Crystal & Symmetry & System & Functional & Remark & Surface energy [J/m^2] \\
\hline
Sr2Ir & P-3m1 & (0001) surface & r2SCAN+rVV10 & - & 0.21 \\
MnTe & F-43m & (100) surface & r²SCAN & may be polar & 1.40 \\
ordered In$_{0.5}$Al$_{0.5}$Se & No. 15 & (100) face, 12.0 Å thick layer & r2SCAN+rVV10 & - & 0.23 \\
Lu2Hf3 & Cmcm & (100) surface & r²SCAN & - & 0.97 \\